First-principles data

Within r²SCAN, Cd4ZnF10 (R-3m) is found to have a formation energy from the elements of -2.48 eV atom⁻¹.
V₃Au₂ (I4/mmm) was studied in r²SCAN, where its formation energy from the elements equals -0.12 eV atom⁻¹.
Valence-band holes in Cu₂InAlSe₄ (I4̄) was studied in r2SCAN + SOC (remark: The undoped crystal's own electrons and holes change the coefficient by 10 μV/K or more up to 10¹⁸ per cm³ at 600 K and up to 10¹⁹ at 900 K, and the second set's often at heavier doping and lower temperature too. Those values, of which some even have their sign reversed, hang on the gap, and on giving electrons and holes the same relaxation time. r2SCAN usually makes a gap too narrow. HSE06 gives these bands a gap of 1.42 eV), where its thermoelectric power (TEP) at 300 K with doping of 1e+18 per cubic centimetre equals 592 uV/K, its thermoelectric power (TEP) at 300 K with doping of 1e+19 per cubic centimetre equals 396 uV/K, its thermoelectric power (TEP) at 300 K with doping of 1e+20 per cubic centimetre equals 216 uV/K and its thermoelectric power (TEP) at 300 K with doping of 1e+21 per cubic centimetre equals 88 uV/K.
Within r2SCAN shifted to the HSE06 gap, RbNa₂B₆O₁₀Br (Pnma) is found to have an E_onset (direct absorption, α = 1/μm) of 6.45 eV, a calculated blueshift of the absorption onset from the bandgap of 0.06 eV, an E_onset (direct absorption, α = 10/μm) of 7.25 eV, an absorption coefficient at 589 nm from direct transitions of 0.00 per μm and a theoretical maximum power conversion efficiency of a 0.5 μm thick solar cell from direct absorption of 0.0 %.